Simulation summary

TaCuGe2 in P4/nmm, No. 129 by r2SCAN meta-GGA → permittivity at 633 nm (ε1) 9.1, permittivity at 633 nm (ε2) 30
KRbLaYTe2S2 in P2/m by HISS → hole mass (harmonic mean over directions) 0.427 m_e, shear modulus (Hill average) 20.79 GPa, Young's modulus (Hill average) 51.45 GPa, highest zone-centre vibration of the computed cell 230.5 cm⁻¹, Poisson's ratio (Hill average) 0.237, longitudinal speed of sound in a polycrystal 3.830 km/s
ErZn12 on CdZnTe2(001) by r2SCAN with HSE06 band edges (remark: this method failed its lab check; 4f levels left out) → electron barrier 0.53 eV, hole barrier 0.95 eV
Mg4Cd2Te5Se in P1, No. 1 by DFT-LDA → mean electron effective mass 0.15 m_e
Ni3CoSe2S2 in Cmm2 by r2SCAN meta-GGA → site moments (Co) 1.56 μB
ordered ZnTe0.125Se0.875 in F-43m, No. 216, N substitutional on Se, site 24g at 0.5 0.25 0.25 by HSE06 hybrid DFT → transition level above valence band (0/-1) 0.10 eV, transition level below conduction band (0/-1) 2.02 eV
Sr3In2P4 in Pnnm, No. 58, (031) facet by r2SCAN meta-GGA → surface energy 0.7 J/m2
SrEu(CN2)Cl2 in Cm, No. 8 by r2SCAN meta-GGA → electron mass (along b) 0.51 m_e, electron mass (along [101]) 0.64 m_e, electron mass (at 17° from [10−1]) 0.84 m_e
zircon-type HfSiO4(101) covered by cubic YH2(110) by r2SCAN+rVV10 → shortest distance across 1.94 Å, interface dipole -0.545 eV
TiTaAl in Pnma by r2SCAN meta-GGA → mean Bader basin volume (Ti) 11.8 Å³, mean Bader basin volume (Ta) 22.7 Å³, mean Bader basin volume (Al) 15.8 Å³
ZrRuZn2 in Pmmn, No. 59 by r2SCAN meta-GGA → mean Bader basin volume (Zr) 13.4 Å³, mean Bader basin volume (Ru) 20.1 Å³, mean Bader basin volume (Zn) 14.4 Å³
CaPbTeO6 in P312, No. 149 by HSE06 hybrid DFT → calculated least direct gap 3.54 eV, calculated band gap with spin-orbit coupling 3.38 eV, calculated least direct gap with spin-orbit coupling 3.55 eV
BaSm2O4 in Pnma, No. 62 by r2SCAN meta-GGA → bulk modulus 113 GPa
CsSb2F11 in P21/c by r2SCAN meta-GGA → electrons per atom (filled shells, F 2p) 5.6, band centre from the valence band top (filled shells, F 2p) -1.29 eV
ordered Sb2Se2.25S0.75 in P-1, No. 2 by r2SCAN+SOC (remark: The undoped crystal's own electrons and holes change the coefficient by 10 μV/K or more up to 10¹⁸ per cm³ at 900 K, and the second set's often at heavier doping and lower temperature too. Those values hang on the gap, and on giving electrons and holes the same relaxation time. r2SCAN usually makes a gap too narrow. In the DFT code and without spin-orbit coupling, HSE06 gives these bands a gap of 1.48 eV) → undoped conductivity over relaxation time (best conducting, 600 K) 0.00050 ×10¹⁸ per Ω m s, undoped conductivity over relaxation time (best conducting, 900 K) 0.029 ×10¹⁸ per Ω m s, undoped conductivity over relaxation time (second, 600 K) 0.00015 ×10¹⁸ per Ω m s, undoped conductivity over relaxation time (second, 900 K) 0.0086 ×10¹⁸ per Ω m s, undoped conductivity over relaxation time (third, 600 K) 4.8e-05 ×10¹⁸ per Ω m s, undoped conductivity over relaxation time (third, 900 K) 0.0026 ×10¹⁸ per Ω m s
Ca2Ni7InP3 in I-4m2, No. 119 by r2SCAN meta-GGA → log moment slope with log volume 3.57, hydrostatic bulk modulus 137 GPa
MnFeSiO4 in Pnma, No. 62 by r2SCAN+U shifted to the HSE06 gap → refractive index at 589 nm (along a) 1.82, refractive index at 589 nm (along b) 1.85, refractive index at 589 nm (along c) 1.84; vs observed: refractive index 1.84 (olivine, at 589 nm, middle principal value), refractive index 1.8 (olivine, at 589 nm, least principal value)
CaCuAgSn2 in I-4m2, No. 119 by r2SCAN meta-GGA → states at Fermi level with spin-orbit coupling 0.34 per eV per atom
SrFe4Al8 in I4/mmm by r2SCAN+SOC → orbital moments (spins along a, Sr) -0.001 μB
LiGd5 in Pmma, No. 51 by r2SCAN meta-GGA (remark: the magnetic order is undecided) → largest atomic moment 7.58 μB, magnetisation 0.00 T, size of the spin polarisation at Fermi level 0.00 %, lead of parallel spins over the best other order -3 meV per magnetic atom
non-crystalline (HfO2)0.65(MgO)0.35 by r2SCAN meta-GGA (remark: a learned potential made the glass) → static dielectric constant 17.238
ordered InTe0.5S0.5 in Pmn21, No. 31, +1% uniaxial strain along [001] by r2SCAN meta-GGA → lowest optical phonon at the zone centre (negative if imaginary) 35.00 cm⁻¹, mean electronic relative permittivity 10.02, long-wavelength refractive index (mean over directions) 3.165
NiP2S6 in C2, No. 5 by r2SCAN+rVV10 → energy above hull 104 meV/atom, cohesive energy 3.60 eV/atom, density 2.89 g/cm³
SrIn2P2 in P21/m, No. 11 by r2SCAN+rVV10 → elastic constant (C11) 82.0 GPa, elastic constant (C12) 38.7 GPa, elastic constant (C13) 26.6 GPa, elastic constant (C22) 115 GPa, elastic constant (C23) 17.6 GPa, elastic constant (C33) 93.4 GPa
Sc3Rh2PdGa3 in P-62m, No. 189 by PET-OMat-S (machine-learned potential) → formation energy -0.8 eV/atom
Na2Ba2BiSb in P-6m2, No. 187 by r2SCAN+rVV10 → hole mass (in the ab plane) 0.45 m_e, hole mass (along c) 0.11 m_e
Ag(C6H6N4)(PF6) in P-1, No. 2 by r2SCAN+rVV10 → shear modulus 10.6 GPa, Young's modulus 28.1 GPa, Poisson ratio 0.32, density 2.54 g/cm³, hydrostatic bulk modulus 18.8 GPa, universal anisotropy index 8.1
HfFeIr in Imma, No. 74 by r2SCAN meta-GGA → mean Bader charge (Hf) 1.63 e, mean Bader charge (Fe) 0.10 e, mean Bader charge (Ir) -1.73 e
ScMnCu4Ga2 in P4/mmm, No. 123 by r2SCAN meta-GGA (remark: metallic, and in good metals electrons carry most of the heat) → bulk over shear modulus 2.59, longitudinal sound speed 4.96 km/s, transverse sound speed 2.50 km/s, mean sound speed 2.80 km/s, Debye temperature 349 K, minimum lattice thermal conductivity 0.97 W/(m K)
K2MgMnCl6 in R-3m, No. 166 by r2SCAN+U+rVV10 → mean electron effective mass 10.00 m_e
Nb2Mn3Pt in P63/mmc, No. 194 by r2SCAN meta-GGA → nearest neighbours (Mn–Mn) 2.43 Å, nearest neighbours (Mn–Pt) 2.56 Å, nearest neighbours (Nb–Mn) 2.95 Å
tetragonal BaWO4(112) covered by rhombohedral Cs2O(0001) by r2SCAN+rVV10 → work of separation 0.31 J/m², shortest distance across 3.11 Å, interface dipole -0.70 eV